| Formula | Space group | Method | Result |
|---|---|---|---|
| Ba2 N1 O3 Re1 | Cmcm | r2SCAN | Re quadrupolar coupling magnitude 429 MHz; highest ν$_{NQR}$(Re) 115 MHz; electric field gradient (EFG) V$_{zz}$ at nitrogen nuclei -2.54 ×10²¹ V/m²; electric field gradient asymmetry η at the nitrogen nucleus 0.94; N quadrupolar coupling magnitude 1.26 MHz; highest ν$_{NQR}$(N) 1.24 MHz |
| B1 Bi1 Co2 O10 P2 | P2$_1$/m | r2SCAN+U | Co quadrupolar coupling magnitude 80.9 MHz; highest ν$_{NQR}$(Co) 15.8 MHz; electric field gradient (EFG) V$_{zz}$ at boron nuclei -0.56 ×10²¹ V/m²; electric field gradient asymmetry η at the boron nucleus 0.86; B quadrupolar coupling magnitude 0.547 MHz; highest ν$_{NQR}$(B) 0.305 MHz |